Computed values

- VSn2O6 in C2/m, no. 12: HSE06 unit cell volume 211.1 Å³, number of atoms in the cell 18
- HoAu4 in I4/m, no. 87: r²SCAN unit cell volume 189.1 Å³, number of atoms in the cell 10
- MgSbTe2I in C2/m, no. 12: PBEsol unit-cell volume 633.1 Å³, number of formula units Z 4
- CsTmZnTe3 in Cmcm, no. 63: optB88-vdW unit cell volume (24 atoms) 850.6 Å³
- Ti3SiO8 in C2/m, no. 12: PBEsol cell volume (24 atoms) 232.9 Å³
- TcOs2Al3Ge2 in P4/mmm, no. 123: r²SCAN unit cell volume 111.1 Å³, number of formula units Z 1, volume per atom 13.89 Å³
- MgLa2MoO6 in R-3, no. 148: PET-OMat-S (machine-learned potential) unit cell volume (hexagonal axes, Z = 3) 388.8 Å³
- Li2ZnSn in F-43m, no. 216: r²SCAN unit cell volume 269.9 Å³, number of formula units Z 4
- AgCrMnO4 in Cmcm, no. 63: PBE+U cell volume V 362.6 Å³, number of atoms in the cell 28
- NiAgCuAl5 in P3m1, no. 156: OFR2 unit cell volume 118.5 Å³, number of formula units Z 1, volume per atom 14.81 Å³
- tetragonal SrMoO4: r2SCANh conventional cell volume 348.2 Å³, number of formula units Z 4
- ZrTa2C3 in P-3m1, no. 164: LDA unit cell volume (6 atoms) 68.02 Å³
- TlVO(SO4)2 in P2_12_12_1, no. 19: r²SCAN cell volume 741.5 Å³, number of atoms in the cell 52
- GaInN2 in P-4m2: PET-OMAD-S (machine-learned potential) unit-cell volume 53.38 Å³, number of formula units Z 1
- KNaPbHgCl6 in R3, no. 146: PET-MAD-S 1.6 (machine-learned potential) unit cell volume (hexagonal axes, Z = 3) 874.7 Å³, volume per atom 29.16 Å³
- BaPtAuSb2 in P2_1/m, no. 11: r2SCAN+rVV10 unit cell volume (Z = 2) 249.4 Å³, volume per atom 24.94 Å³
- Zr2Cu3Al in P63/mmc: r²SCAN conventional cell volume 188.2 Å³, number of atoms in the cell 12
- CdAl4SbP3Se in Pm, no. 6: PET-OMAD-S (machine-learned potential) cell volume V (Z = 2) 464.8 Å³
- Zr3PtC in Cmcm: r²SCAN unit cell volume 354.0 Å³, number of atoms in the cell 20
- In2Se in P-3m1, no. 164: PBEsol cell volume (Z = 1) 79.53 Å³
- Sr2PtGa in R3m: vdW-DF-cx cell volume V (hexagonal axes) 391.0 Å³, number of atoms in the cell 12
- willemite-II Si3N4: PBEsol conventional cell volume 269.2 Å³, number of formula units Z 4
- Pb3NiRhO6 in R-3c: PBE+U conventional cell volume (hexagonal axes) 958.3 Å³, number of formula units Z 6
- K6InAuS4 in R-3: PBEsol unit cell volume (hexagonal axes, Z = 3) 1191 Å³, volume per atom 33.07 Å³
- NaLiH4N2 in Fdd2: PBEsol unit cell volume 578.7 Å³, number of formula units Z 8
- Sr2MgPb3 in Cm: PBEsol unit cell volume (Z = 2) 378.4 Å³
- MgScPd5Pt in I212121: PBEsol unit cell volume 483.9 Å³, number of formula units Z 4, volume per atom 15.12 Å³
- IrCo2Ga3 in P4/mmm, no. 123: PET-OMat-S (machine-learned potential) volume of the unit cell 76.65 Å³, number of formula units Z 1
- Cu2HgPbSe4 in I-42m, no. 121: PET-OMat-S (machine-learned potential) conventional cell volume 421.0 Å³, number of formula units Z 2
- t-HfO2: r²SCAN volume of the conventional unit cell 65.60 Å³, number of formula units Z 2, volume per atom 10.93 Å³
- ordered In0.5Ga0.25Al0.25Sb in P-42m, no. 111: MACE-MPA-0 (machine-learned potential) volume of the unit cell 262.7 Å³, number of atoms in the cell 8, volume per atom 32.84 Å³
- La16In14HfRuO48 in P-1, no. 2: r2SCANh unit cell volume 1110 Å³, number of formula units Z 1